First-principles data

r2SCAN meta-GGA gives MnZr2Si2 (P4/mbm) an average interband ε₂ between 800 and 2500 nm of 30.

r2SCAN+rVV10 gives the CuGaSe2(110) [I-42d]/GaP(110) [F-43m] heterointerface (remark: this method missed its lab check) a conduction band offset of CuGaSe2 with respect to GaP of -0.74 eV.

r2SCAN+rVV10 predicts that HfCu2RbCl8 (P-1) has an E_above_hull of 40 meV/atom, a crystal binding energy relative to isolated atoms of 3.80 eV per atom, a ρ of 3.55 g/cm³ and a formation energy per atom including spin-orbit coupling of -1.608 eV per atom.

r2SCAN meta-GGA predicts that Pt2Mg3Sr (C2/m) has a 4d-projected local density of states at the Fermi level per eV per strontium atom of 0.37 and a 5d-projected local density of states at the Fermi level per eV per platinum atom of 0.13.

DFT-LDA predicts that Al3CuLiNiY3 (P-62c) (+2.4% equibiaxial strain in (0001), other strain components zero) has a density of states within about 0.4 eV of the Fermi energy of 0.816 states/eV per atom.

PET-MAD-S 1.6 (machine-learned potential) gives IrMoGe (F-43m) a lowest Γ-point phonon frequency excluding acoustic modes (imaginary reported as negative) of 192.8 1/cm.

r2SCAN+U shifted to the HSE06 gap gives MgMnVP2O8F2 (P1) a calculated energy difference ΔE (absorption onset minus band gap) of 0.02 eV, a photon energy hν at the 10 per micron onset of direct absorption of 2.18 eV, a direct absorption coefficient at 589 nm of 0.00 per μm and a photovoltaic efficiency limit of a 0.5 μm film from direct optical transitions of 15.2 %.

DFT (PBEsol) predicts that SnCuBa (P-6m2) (in the BaAuSn lattice) has a lowest Γ-point phonon frequency excluding acoustic modes (imaginary reported as negative) of 87.33 1/cm.

HISS gives Pb2Sn3Si3 (Amm2) (pressure: 3 GPa) a lowest Γ-point phonon frequency excluding acoustic modes (imaginary reported as negative) of 22.05 1/cm.

r2SCAN meta-GGA predicts that WAg4O5 (I4/m) (-1% biaxial strain parallel to (001)) has an out-of-plane strain normal to (001) of 0.461 %.

r2SCAN meta-GGA gives Ca2PdZn (P21/m) an atomic volume of 24.9 Å³ per atom.

r2SCAN+rVV10 predicts that Ag2TlCsBr4 (I222) has a formation energy per atom of -0.91 eV per atom.

r2SCAN+rVV10 with HSE06 band edges predicts that the Sc2Te3(001) [Fddd]/Ba3Nb2O8(01-12) [R-3m] heterointerface has a valence band offset of Sc2Te3 with respect to Ba3Nb2O8 of 3.96 eV and a conduction band offset of Sc2Te3 with respect to Ba3Nb2O8 of -1.90 eV.

r2SCAN meta-GGA predicts that NiCoZr2 (Fm-3m) has an atomic volume of 16.4 Å³ per atom.

r2SCAN meta-GGA gives Au3IrNb12 (Pmmm) an abs. cross section per particle volume (small sphere in water, 400–700 nm) of 10 μm²/μm³ and an abs. cross section per particle volume (small sphere in water, 700–1350 nm) of 3.1 μm²/μm³.

r2SCAN meta-GGA predicts that Pt2Pd3Mn3 (Cmmm) has a density of electronic states at εF of 0.41 per eV per atom.

r2SCAN + SOC gives PdBiSbO6 (P312) (remark: The undoped crystal's own electrons and holes change the coefficient by 10 μV/K or more up to 10¹⁹ per cm³ at 900 K, and the second set's often at heavier doping and lower temperature too. Those values hang on the gap, and on giving electrons and holes the same relaxation time. r2SCAN usually makes a gap too narrow. HSE06 gives these bands a gap of 1.62 eV) an intrinsic Saa(600 K) of -546 μV/K, an intrinsic Saa(900 K) of -361 μV/K, a c-axis Seebeck coefficient αc (undoped, T = 600 K) of -243 μV/K and a c-axis Seebeck coefficient αc (undoped, T = 900 K) of -190 μV/K.

r2SCAN with HSE06 band edges gives carbon replacing silicon (C_Si) in alpha-quartz SiO2 (P3221) (defect formation energy minimized over growth conditions) a midgap formation energy of 2.17 eV.

r2SCAN+rVV10 and r2SCAN gives CdBeTe2 (Pmc21) an average longitudinal optical (LO) phonon energy of 27 meV.

r2SCAN+U gives perovskite MnNaF3 a single-crystal elastic constant C11 of 126 GPa, a single-crystal elastic constant C12 of 43.7 GPa, a single-crystal elastic constant C13 of 55.1 GPa, a single-crystal elastic constant C22 of 108 GPa, a single-crystal elastic constant C23 of 40.0 GPa and a single-crystal elastic constant C33 of 95.8 GPa.

r2SCAN meta-GGA gives Ga4ZnSc (Immm) (remark: metallic, and in good metals electrons carry most of the heat) a bulk-to-shear modulus ratio of 2.19, a longitudinal speed of sound of 4.51 km s⁻¹, a shear wave velocity of 2.41 km s⁻¹, an average acoustic velocity of 2.69 km s⁻¹, a Debye temperature of 312 K and a lower limit of lattice thermal conductivity of 0.79 W/mK.

r2SCAN meta-GGA gives berlinite (AlPO4) (P3121) a low-frequency dielectric constant of 4.5. When AlPO4 (P3121) is measured, the static permittivity is 4.62 (berlinite, single crystal, along c, constant stress).

DFT (PBEsol) predicts that WTa2GeSi5 (C2) has a bulk modulus B0 of 202 GPa.

DFT (PBEsol) predicts that a (11-20)-oriented CoAuO2 surface (R-3m) (4.3-Å-thick slab) has a calculated energy gap of 0.00 eV.